Compound & Space group & Method & Result \\
\hline
Sc6C2O3N & C2/m & DFT (r2SCAN) & states at the Fermi level per eV per atom of its element (Sc 3d) 0.25; states at the Fermi level per eV per atom of its element (C 2p) 0.043; states at the Fermi level per eV per atom of its element (O 2p) 0.027; states at the Fermi level per eV per atom of its element (N 2p) 0.027 \\
LaMgIrO6 & P312 & DFT (r2SCAN) & states at the Fermi level per eV per atom of its element (La 5d) 0.065; states at the Fermi level per eV per atom of its element (La 4f) 0.047; states at the Fermi level per eV per atom of its element (Ir 5d) 1.27; states at the Fermi level per eV per atom of its element (O 2p) 0.39 \\
TiAg9 & C2/m & DFT (r2SCAN) & states at the Fermi level per eV per atom of its element (Ti 3d) 1.75; states at the Fermi level per eV per atom of its element (Ag 4d) 0.044 \\
LaMg$_{3}$Co & P2$_{1}$/m & DFT (r2SCAN) & states at the Fermi level per eV per atom of its element (La 5d) 0.61; states at the Fermi level per eV per atom of its element (La 4f) 0.077; states at the Fermi level per eV per atom of its element (Co 3d) 0.64 \\
Ag2PdSn & F-43m & DFT (r2SCAN) & states at the Fermi level per eV per atom of its element (Ag 4d) 0.056; states at the Fermi level per eV per atom of its element (Pd 4d) 0.27; states at the Fermi level per eV per atom of its element (Sn 5s) 0.11; states at the Fermi level per eV per atom of its element (Sn 5p) 0.52 \\
BaAl$_{3}$ & Pmma & DFT (r2SCAN) & states at the Fermi level per eV per atom of its element (Ba 5d) 0.34; states at the Fermi level per eV per atom of its element (Al 3p) 0.20 \\
Ir$_{3}$PtGe$_{4}$ & Pm & DFT (r2SCAN) & states at the Fermi level per eV per atom of its element (Ir 5d) 0.39; states at the Fermi level per eV per atom of its element (Pt 5d) 0.17; states at the Fermi level per eV per atom of its element (Ge 4s) 0.039; states at the Fermi level per eV per atom of its element (Ge 4p) 0.22 \\
La$_{4}$NiGa & C2/c & DFT (r2SCAN) & states at the Fermi level per eV per atom of its element (La 5d) 0.81; states at the Fermi level per eV per atom of its element (La 4f) 0.090; states at the Fermi level per eV per atom of its element (Ni 3d) 0.29; states at the Fermi level per eV per atom of its element (Ga 4s) 0.035; states at the Fermi level per eV per atom of its element (Ga 4p) 0.45 \\
SrNiC & P4/nmm & r²SCAN+rVV10 & states at the Fermi level per eV per atom of its element (Sr 4d) 0.30; states at the Fermi level per eV per atom of its element (Ni 3d) 0.63; states at the Fermi level per eV per atom of its element (C 2p) 0.33 \\
Ba2GaBiSb & Pmmn & r²SCAN+rVV10 & states at the Fermi level per eV per atom of its element (Sb 5p) 0.14 \\
Cr$_{6}$Ni$_{16}$Si$_{7}$ & Fm-3m & DFT (r2SCAN) & states at the Fermi level per eV per atom of its element (Cr 3d) 0.65; states at the Fermi level per eV per atom of its element (Ni 3d) 0.53; states at the Fermi level per eV per atom of its element (Si 3p) 0.30 \\
Mg$_{2}$ZnInGa & P2$_{1}$/m & DFT (r2SCAN) & states at the Fermi level per eV per atom of its element (Zn 3d) 0.009; states at the Fermi level per eV per atom of its element (In 5s) 0.048; states at the Fermi level per eV per atom of its element (In 5p) 0.53; states at the Fermi level per eV per atom of its element (Ga 4s) 0.057; states at the Fermi level per eV per atom of its element (Ga 4p) 0.48 \\
YPdSi$_{2}$ & Pnma & DFT (r2SCAN) & states at the Fermi level per eV per atom of its element (Y 4d) 0.45; states at the Fermi level per eV per atom of its element (Pd 4d) 0.20; states at the Fermi level per eV per atom of its element (Si 3p) 0.22 \\
Au$_{4}$BiSb$_{3}$ & Pm-3m & DFT (r2SCAN) & states at the Fermi level per eV per atom of its element (Au 5d) 0.13; states at the Fermi level per eV per atom of its element (Bi 6s) 0.019; states at the Fermi level per eV per atom of its element (Bi 6p) 0.75; states at the Fermi level per eV per atom of its element (Sb 5s) 0.038; states at the Fermi level per eV per atom of its element (Sb 5p) 0.68 \\
In$_{3}$Ga$_{8}$Sn & R3m & DFT (r2SCAN) & states at the Fermi level per eV per atom of its element (In 5s) 0.17; states at the Fermi level per eV per atom of its element (In 5p) 0.26; states at the Fermi level per eV per atom of its element (Ga 4s) 0.12; states at the Fermi level per eV per atom of its element (Ga 4p) 0.32; states at the Fermi level per eV per atom of its element (Sn 5s) 0.097; states at the Fermi level per eV per atom of its element (Sn 5p) 0.44 \\
AgZn$_{7}$Ga$_{4}$ & P-3m1 & DFT (r2SCAN) & states at the Fermi level per eV per atom of its element (Ag 4d) 0.042; states at the Fermi level per eV per atom of its element (Zn 3d) 0.009; states at the Fermi level per eV per atom of its element (Ga 4s) 0.092; states at the Fermi level per eV per atom of its element (Ga 4p) 0.30 \\
ordered Au$_{2}$In$_{0.5}$Ga$_{0.5}$Bi & P2/m & DFT (r2SCAN) & states at the Fermi level per eV per atom of its element (Bi 6p) 0.67 \\
Mg$_{2}$Ni$_{3}$Sn$_{2}$ & R3m & DFT (r2SCAN) & states at the Fermi level per eV per atom of its element (Ni 3d) 0.62; states at the Fermi level per eV per atom of its element (Sn 5s) 0.069; states at the Fermi level per eV per atom of its element (Sn 5p) 0.50 \\
MgCoIr & Imma & DFT (r2SCAN) & states at the Fermi level per eV per atom of its element (Co 3d) 0.50; states at the Fermi level per eV per atom of its element (Ir 5d) 0.63 \\
TiMn$_{2}$Fe & F-43m & DFT (r2SCAN) & states at the Fermi level per eV per atom of its element (Ti 3d) 0.15; states at the Fermi level per eV per atom of its element (Mn 3d) 0.11; states at the Fermi level per eV per atom of its element (Fe 3d) 0.069 \\
CaYSc$_{2}$Se$_{4}$ & P2/m & DFT (r2SCAN) & states at the Fermi level per eV per atom of its element (Ca 3d) 0.27; states at the Fermi level per eV per atom of its element (Y 4d) 0.73; states at the Fermi level per eV per atom of its element (Sc 3d) 1.37; states at the Fermi level per eV per atom of its element (Se 4p) 0.061 \\
Sc3MnIn3Ge2 & P-62m & DFT (r2SCAN) & states at the Fermi level per eV per atom of its element (Sc 3d) 0.74; states at the Fermi level per eV per atom of its element (Mn 3d) 0.77; states at the Fermi level per eV per atom of its element (In 5s) 0.017; states at the Fermi level per eV per atom of its element (In 5p) 0.12; states at the Fermi level per eV per atom of its element (Ge 4s) 0.010; states at the Fermi level per eV per atom of its element (Ge 4p) 0.15 \\
NiPd$_{2}$Pt & P4mm & DFT (r2SCAN) & states at the Fermi level per eV per atom of its element (Ni 3d) 0.78; states at the Fermi level per eV per atom of its element (Pd 4d) 0.55; states at the Fermi level per eV per atom of its element (Pt 5d) 0.60 \\
YCrFe$_{11}$ & Imm2 & DFT (r2SCAN) & states at the Fermi level per eV per atom of its element (Y 4d) 0.29; states at the Fermi level per eV per atom of its element (Cr 3d) 0.39; states at the Fermi level per eV per atom of its element (Fe 3d) 0.36 \\
BaCuSn$_{2}$Se$_{4}$ & Cmcm & r²SCAN+rVV10 & states at the Fermi level per eV per atom of its element (Ba 5d) 0.15; states at the Fermi level per eV per atom of its element (Cu 3d) 0.18; states at the Fermi level per eV per atom of its element (Sn 5s) 0.30; states at the Fermi level per eV per atom of its element (Sn 5p) 0.081; states at the Fermi level per eV per atom of its element (Se 4p) 0.29 \\
Y$_{6}$Co$_{2}$Al & Immm & DFT (r2SCAN) & states at the Fermi level per eV per atom of its element (Y 4d) 0.61; states at the Fermi level per eV per atom of its element (Co 3d) 0.67; states at the Fermi level per eV per atom of its element (Al 3p) 0.28 \\
La6Sb2PSe3 & C2/m & r²SCAN+rVV10 & states at the Fermi level per eV per atom of its element (La 5d) 0.58; states at the Fermi level per eV per atom of its element (La 4f) 0.10; states at the Fermi level per eV per atom of its element (Sb 5s) 0.002; states at the Fermi level per eV per atom of its element (Sb 5p) 0.090; states at the Fermi level per eV per atom of its element (P 3p) 0.046; states at the Fermi level per eV per atom of its element (Se 4p) 0.054 \\
Sc$_{2}$Ni$_{12}$Ge$_{7}$ & P-6 & DFT (r2SCAN) & states at the Fermi level per eV per atom of its element (Sc 3d) 0.65; states at the Fermi level per eV per atom of its element (Ni 3d) 0.37; states at the Fermi level per eV per atom of its element (Ge 4s) 0.027; states at the Fermi level per eV per atom of its element (Ge 4p) 0.22 \\
Y3Au2Cd3 & P-62m & DFT (r2SCAN) & states at the Fermi level per eV per atom of its element (Y 4d) 1.13; states at the Fermi level per eV per atom of its element (Au 5d) 0.065; states at the Fermi level per eV per atom of its element (Cd 4d) 0.010 \\
Ca$_{2}$Mg$_{2}$In$_{2}$N & I4$_{1}$/amd & DFT (r2SCAN) & states at the Fermi level per eV per atom of its element (Ca 3d) 0.17; states at the Fermi level per eV per atom of its element (In 5s) 0.029; states at the Fermi level per eV per atom of its element (In 5p) 0.42; states at the Fermi level per eV per atom of its element (N 2p) 0.060 \\
La$_{6}$As$_{3}$Se$_{2}$S & C2/m & r²SCAN+rVV10 & states at the Fermi level per eV per atom of its element (La 5d) 0.58; states at the Fermi level per eV per atom of its element (La 4f) 0.11; states at the Fermi level per eV per atom of its element (As 4s) 0.001; states at the Fermi level per eV per atom of its element (As 4p) 0.072; states at the Fermi level per eV per atom of its element (Se 4p) 0.059; states at the Fermi level per eV per atom of its element (S 3p) 0.051 \\
Ca7Co4Sn13 & P4/m & DFT (r2SCAN) & states at the Fermi level per eV per atom of its element (Ca 3d) 0.28; states at the Fermi level per eV per atom of its element (Co 3d) 1.00; states at the Fermi level per eV per atom of its element (Sn 5s) 0.042; states at the Fermi level per eV per atom of its element (Sn 5p) 0.32 \\